DFT results

According to r²SCAN, MnNi12Sb3 (P4/mmm) has a volume of the unit cell of 196.0 Å³ and a number of formula units Z of 1. At the r²SCAN level, 2H-copper indium oxide shows a volume of the unit cell of 109.4 Å³, a number of atoms in the cell of 8 and a volume per atom of 13.67 Å³. At the r²SCAN level, Mg7Cd5O12 (P-3m1) shows a volume of the unit cell of 260.6 Å³ and a number of atoms in the cell of 24. According to PBEsol, Cu2CdGeTe4 (I-42m) has a volume of the unit cell (16 atoms) of 448.0 Å³. At the r²SCAN level, Ca3Fe2O7 (Cmc21) shows a volume of the unit cell (48 atoms) of 541.4 Å³. According to PBE, HfWO5 (Cmcm) has a volume of the unit cell (28 atoms) of 556.4 Å³. At the LDA level, Ca2BiI (R-3m) shows a volume of the unit cell (hexagonal axes) of 391.5 Å³ and a number of atoms in the cell of 12. At the r²SCAN level, AgIn2PSe2 (I-4m2) shows a volume of the unit cell of 327.2 Å³ and a number of atoms in the cell of 12. According to MACE-MPA-0 (machine-learned potential), Na2AlBZrO6 (R3m) has a volume of the unit cell (hexagonal axes, Z = 3) of 430.1 Å³. At the PET-OMat-S (machine-learned potential) level, Hf2ZrCo3Zn3In3 (Imm2) shows a volume of the unit cell (24 atoms) of 393.2 Å³. At the r²SCAN level, Sc5Te5Se (C2/m) shows a volume of the unit cell of 581.0 Å³ and a number of formula units Z of 2. According to PET-OMat-S+D3(BJ) (machine-learned potential), Y2InGaO6 (P-6m2) has a volume of the unit cell (10 atoms) of 134.1 Å³.